DFT results

Crystal  Symmetry  Theory  Result
SnOBr2  Immm, #71  HSE06  calculated minimum direct energy gap 2.43 eV
WNbC2  P-6m2  PBEsol+SOC  V/N 10.8 Å³/atom
Hf2S(0001)  P63/mmc, #194  r2SCAN+rVV10  vacuum work function 4.99 eV
NiCrS2Cl  Pnma, #62  r²SCAN  magnetic moment per atom 0.20 Bohr magnetons per atom